Simulation summary

[DFT-r2SCAN] BeS [P6₃mc]: maximum electro-optic figure of merit n³r/ε (ε along the field) = 0.49 pm/V
[DFT-r2SCAN] MgNa₂GeO₄ [Pc]: elastic stiffness constant C11 = 108 GPa, elastic stiffness constant C12 = 37.7 GPa, elastic stiffness constant C13 = 59.7 GPa, elastic stiffness constant C22 = 114 GPa, elastic stiffness constant C23 = 72.7 GPa, elastic stiffness constant C33 = 120 GPa
[DFT-r2SCAN] CuPS₃ [P4₂/mnm], uniaxial strain ε = +2.4% along [001]: wavenumber of the lowest-lying optical phonon at the Brillouin zone centre (negative if imaginary) = 42.73 1/cm, mean clamped-ion dielectric constant = 6.597, isotropically averaged refractive index n(λ → ∞) = 2.568
[DFT-r2SCAN] PtSc₂Si [P2₁/m]: cell volume per atom = 18.8 Å3/atom
[DFT-r2SCAN] defect chalcopyrite Al₂ZnSe₄ (1 0 0), outermost layer half a plane of Se, subsurface ZnAl₂: filled surface-state level above E_v = 1.01 eV, isotropic surface stress f (tensile positive) = 0.0 N/m
[DFT-r2SCAN] Mo₁₃Ti₂ [P-1]: electric field gradient V_zz at Ti = 0.48 ×10²¹ V/m², titanium electric field gradient (EFG) asymmetry parameter = 0.52, magnitude of C_Q(Ti) = 2.85 MHz, highest Ti NQR frequency = 0.594 MHz
[DFT-r2SCAN] MnV [Imma]: bulk modulus B = 255 GPa
[DFT-HSE06] stillwellite-type PbBPO₅, under 3 GPa: calculated direct gap E_g,dir = 6.257 eV
[PET-MAD-S 1.6+D3(BJ) (machine-learned potential)] PbMg₂SiSb₄ [I-4], ε_biax = -1.6% in the (001) plane: wavenumber of the lowest-lying optical phonon at the Brillouin zone centre (negative if imaginary) = 41.46 1/cm
[DFT-HSE06] Cs3WO3N [P213]: calculated direct band gap = 4.43 eV
[DFT-r2SCAN] SrLaAu4 [Immm]: reflectivity for light of wavelength 450 nm = 36 %, reflectivity for light of wavelength 550 nm = 53 %, reflectivity for light of wavelength 633 nm = 55 %, reflectivity for light of wavelength 650 nm = 55 %
[r2SCAN+SOC] Ti2Mn2Fe2GeSi [P-4m2]: spin magnetization = 1.01 T